DFT results

When HgBa2CdO4 [P4/mmm, tetragonal] is calculated with SevenNet-l3i5 (machine-learned potential), the cell volume (8 atoms) is 172.0 Å³.

We ran GGA-PBEsol on Cs6OS2 [P-3m1, trigonal] and found that its conventional cell volume (Z = 1) is 313.5 Å³.

When PbZn5P2Br6 [Pm, monoclinic] is calculated with r2SCAN+rVV10, the cell volume V is 378.0 Å³ and the number of atoms in the cell is 14.

We ran MACE-MPA-0 (machine-learned potential) on Cs2KAuF6 [Fm-3m, cubic] and found that its volume of the conventional unit cell (Z = 4) is 856.7 Å³.

We ran r²SCAN on CaTaSiO4N [C2/c] and found that its unit cell volume is 395.5 Å³ and its number of atoms in the cell is 32.

When Sr2NiCu3Ga2 [R3m, rhombohedral] is calculated with r2SCAN+rVV10, the cell volume V (hexagonal axes, 24 atoms) is 481.7 Å³.

When Br [Pm-3n] is calculated with r2SCAN+D3, the unit cell volume (6 atoms) is 176.0 Å³ and the volume per atom is 29.33 Å³.

We ran r²SCAN on Re2Tc [R-3m, rhombohedral] and found that its unit cell volume (hexagonal axes, 9 atoms) is 131.0 Å³.

We ran TM on Pt2MgGa [P4/mmm, tetragonal] and found that its unit cell volume (Z = 1) is 59.95 Å³.

When GeSc4Te7 [P-3m1, trigonal] is calculated with rev-vdW-DF2, the conventional cell volume (Z = 1) is 351.6 Å³.

We ran HSE06+D3 on SnCl3Br [Pmn21, orthorhombic] and found that its unit cell volume is 368.3 Å³, its number of atoms in the cell is 10 and its volume per atom is 36.83 Å³.

When A-type Gd2O3 is calculated with PET-OMat-S (machine-learned potential), the cell volume is 72.35 Å³ and the number of atoms in the cell is 5.

We ran GGA-PBEsol on BaSrSn2S6 [P-6m2, hexagonal] and found that its unit cell volume (10 atoms) is 247.8 Å³ and its volume per atom is 24.78 Å³.

We ran r2SCAN+D3 on TeI4 [I41/amd] and found that its conventional cell volume is 3426 Å³, its number of atoms in the cell is 80 and its volume per atom is 42.82 Å³.

When Hf2WTi2N5 [Imm2] is calculated with r²SCAN, the volume of the conventional unit cell is 209.6 Å³ and the number of atoms in the cell is 20.

When BaSr2Ca3Hg4 [Pm, monoclinic] is calculated with GGA-PBEsol, the unit cell volume is 332.0 Å³, the number of formula units Z is 1 and the volume per atom is 33.20 Å³.

We ran SevenNet-l3i5 (machine-learned potential) on Mn2Fe2PdNi11 [Amm2, orthorhombic] and found that its unit cell volume is 366.0 Å³ and its number of formula units Z is 2.

When BaCaCu8As4 [C2/m, monoclinic] is calculated with GGA-PBEsol, the unit cell volume (28 atoms) is 471.1 Å³.

When InAl3N4 [Pm, monoclinic] is calculated with GGA-PBEsol, the unit-cell volume is 92.89 Å³, the number of formula units Z is 1 and the volume per atom is 11.61 Å³.

We ran r²SCAN on SrP2Se6 [P1, triclinic] and found that its unit-cell volume is 2204 Å³ and its number of formula units Z is 8.

When BiTaO4 [Pnna] is calculated with DFT-LDA, the unit cell volume is 320.4 Å³ and the number of atoms in the cell is 24.

When S2MoO9 [P-3m1, trigonal] is calculated with GGA-PBEsol, the unit cell volume (Z = 1) is 124.0 Å³ and the volume per atom is 10.33 Å³.

We ran HSE on Pd2AuZn [P4/mmm, tetragonal] and found that its volume of the conventional unit cell is 61.59 Å³, its number of formula units Z is 1 and its volume per atom is 15.40 Å³.

When Ti2Pt2InSb [I-42d] is calculated with GGA-PBEsol, the cell volume V (24 atoms) is 467.0 Å³.

When Ra2NbWO6 [Fm-3m, cubic] is calculated with r2SCAN+U, the conventional cell volume (40 atoms) is 574.4 Å³.

When C8H4Cu3IN8 [C2/m, monoclinic] is calculated with r2SCAN+rVV10, the unit cell volume is 1093 Å³, the number of atoms in the cell is 96 and the volume per atom is 11.39 Å³.

When InSb-I is calculated with revTPSS, the unit cell volume is 280.6 Å³ and the number of formula units Z is 4.

When LiSrGaP2 [C2/m, monoclinic] is calculated with r²SCAN, the cell volume (20 atoms) is 419.8 Å³ and the volume per atom is 20.99 Å³.

We ran HSE on Nb4Mn [I4/m, tetragonal] and found that its conventional cell volume is 164.5 Å³ and its number of formula units Z is 2.

We ran r2SCAN-L on Mg2Cd3S4Se [Imm2, orthorhombic] and found that its unit cell volume (20 atoms) is 498.1 Å³.

When CaScNi2Ga [Imm2, orthorhombic] is calculated with r²SCAN, the unit cell volume is 173.4 Å³ and the number of atoms in the cell is 10.

We ran rev-vdW-DF2 on TaWS3Se [P3m1, trigonal] and found that its cell volume is 115.7 Å³ and its number of atoms in the cell is 6.